Crystal & Space group & Case & Method & Remark & Result \\
\hline
LaAu$_{10}$Ag$_2$ & P-1, No. 2 & Pb substituting for Ag, sublattice concentration 1/4 & PBEsol & - & density of states N(E) averaged over approximately E$_F$ ± 0.4 eV 0.348 states/eV per atom \\
NbMoAs$_2$ & Imm2, No. 44 & superlattice with 1/1 periodicity & mBEEF & - & density of states N(E) averaged over approximately E$_F$ ± 0.4 eV 0.427 states/eV per atom \\
TiCoRhSi & Cmme, No. 67 & superlattice with 1/1 periodicity & PBEsol & - & density of states N(E) averaged over approximately E$_F$ ± 0.4 eV 0.626 states/eV per atom; DOS spin polarization near E$_F$ 3.51 %; max. atomic spin moment m$_s$ 0.099 μ_B \\
Ti$_6$MoCo$_5$ & Cmmm, No. 65 & - & PBEsol & - & density of states N(E) averaged over approximately E$_F$ ± 0.4 eV 0.933 states/eV per atom; Hill shear modulus 69.64 GPa; E$_{Hill}$ 186.7 GPa; Voigt-Reuss-Hill Poisson ratio ν$_{VRH}$ 0.341; polycrystalline P-wave velocity 6.326 km s⁻¹; shear sound speed (polycrystalline) 3.110 km s⁻¹ \\
HfPt$_3$Se$_6$Te$_2$ & P3m1, No. 156 & P substituting for Se (site 2 of 6), sublattice concentration 1/18 & r²SCAN+rVV10 & - & density of states N(E) averaged over approximately E$_F$ ± 0.4 eV 0.274 states/eV per atom \\
LaPdAl & Pnma, No. 62 & - & HSE06 & - & density of states N(E) averaged over approximately E$_F$ ± 0.4 eV 0.320 states/eV per atom \\
Co$_2$NiPt$_3$Cu$_6$ & C2/m, No. 12 & - & r²SCAN+rVV10 & - & density of states N(E) averaged over approximately E$_F$ ± 0.4 eV 0.571 states/eV per atom; DOS spin polarization near E$_F$ -43.85 %; max. atomic spin moment m$_s$ 2.043 μ_B \\
A15 V$_3$Sn & Pm-3n, No. 223 & Ti substituting for Sn, 25% Ti doping & PBEsol & - & density of states N(E) averaged over approximately E$_F$ ± 0.4 eV 1.216 states/eV per atom \\
ordered Sr$_{0.5}$Ca$_{0.5}$RuSi$_{0.5}$Ge$_{0.5}$ & P4mm, No. 99 & - & TPSS & - & density of states N(E) averaged over approximately E$_F$ ± 0.4 eV 0.434 states/eV per atom \\
NbV$_3$Pd$_8$ & C2/m, No. 12 & - & PBEsol & - & density of states N(E) averaged over approximately E$_F$ ± 0.4 eV 0.789 states/eV per atom; Hill shear modulus 89.17 GPa; E$_{Hill}$ 235.9 GPa; Voigt-Reuss-Hill Poisson ratio ν$_{VRH}$ 0.323; polycrystalline P-wave velocity 5.651 km s⁻¹; shear sound speed (polycrystalline) 2.889 km s⁻¹ \\
ZrCo2BSi & I4mm & - & r²SCAN+SOC & - & density of states N(E) averaged over approximately E$_F$ ± 0.4 eV 0.458 states/eV per atom \\
Y2Ni2Ga & Immm & Fe substituting for Ni, 1 in 12 & r²SCAN & - & density of states N(E) averaged over approximately E$_F$ ± 0.4 eV 0.705 states/eV per atom; DOS spin polarization near E$_F$ -4.34 %; max. atomic spin moment m$_s$ 2.652 μ_B \\
La$_2$Cu$_2$O$_5$ & Pbam, No. 55 & -1.6% (100) biaxial strain & HSE06 & - & density of states N(E) averaged over approximately E$_F$ ± 0.4 eV 0.181 states/eV per atom; strain-induced change in total energy 3.079 meV per atom; average in-plane normal stress (+ tensile, − compressive) -2.393 GPa \\
ordered HfS$_{0.75}$Se$_{0.75}$Te$_{0.5}$ & P3m1, No. 156 & - & WC & - & density of states N(E) averaged over approximately E$_F$ ± 0.4 eV 0.216 states/eV per atom \\
CoPtNi$_3$Al$_5$ & I4mm, No. 107 & -3% (001) biaxial strain & r²SCAN & - & density of states N(E) averaged over approximately E$_F$ ± 0.4 eV 0.441 states/eV per atom; strain-induced change in total energy 11.01 meV per atom; average in-plane normal stress (+ tensile, − compressive) -4.660 GPa \\
Cu$_2$PdGeSe$_4$ & I-42m, No. 121 & Sb substituting for Se, sublattice concentration 1/16 & PBEsol & - & density of states N(E) averaged over approximately E$_F$ ± 0.4 eV 0.504 states/eV per atom \\
ordered Ta$_{0.5}$Nb$_{0.5}$N & P-3m1, No. 164 & - & LDA & - & density of states N(E) averaged over approximately E$_F$ ± 0.4 eV 0.288 states/eV per atom \\
Hf$_3$Au$_6$Zn$_2$Ga & Immm, No. 71 & constrained to the Hf$_3$Rh$_6$Zn$_2$Ga lattice & OFR2 & - & density of states N(E) averaged over approximately E$_F$ ± 0.4 eV 0.281 states/eV per atom \\
cubic Laves phase TiCo$_2$ & - & In substituting for Ti, sublattice concentration 1/8 & r²SCAN & - & density of states N(E) averaged over approximately E$_F$ ± 0.4 eV 1.344 states/eV per atom \\
Ta$_2$Nb$_2$TiC$_5$ & R3m, No. 160 & - & HSE06 & - & density of states N(E) averaged over approximately E$_F$ ± 0.4 eV 0.271 states/eV per atom \\
SrMnNiGe$_2$ & F222, No. 22 & F222 site ordering & PBEsol & doubtful & density of states N(E) averaged over approximately E$_F$ ± 0.4 eV 0.666 states/eV per atom; DOS spin polarization near E$_F$ 1.51 %; max. atomic spin moment m$_s$ 2.538 μ_B; E − E(I-4m2 ordering) 7.314 meV per atom \\
ordered Ti$_3$Te$_{0.5}$S$_{0.5}$ & Amm2, No. 38 & Amm2 atomic arrangement with 0% mixed pairs & r²SCAN & - & density of states N(E) averaged over approximately E$_F$ ± 0.4 eV 0.820 states/eV per atom \\
TiNi$_2$Si$_3$ & I4/mmm, No. 139 & Cu substituting for Ni (5-fold site), sublattice concentration 1/16 & r²SCAN+rVV10 & - & density of states N(E) averaged over approximately E$_F$ ± 0.4 eV 0.430 states/eV per atom \\
ordered Ba$_3$Sn$_{0.5}$Ge$_{1.5}$Pb & C2, No. 5 & - & PBEsol & - & density of states N(E) averaged over approximately E$_F$ ± 0.4 eV 0.502 states/eV per atom; Hill shear modulus 16.76 GPa; E$_{Hill}$ 42.62 GPa; frequency of the highest optical mode at Γ in the computed cell 158.6 cm^-1; E$_{mix}$ (ref. Ba$_2$SnGe and Ba$_2$PbGe, both Amm2) 0.173 meV per atom; Voigt-Reuss-Hill Poisson ratio ν$_{VRH}$ 0.272 \\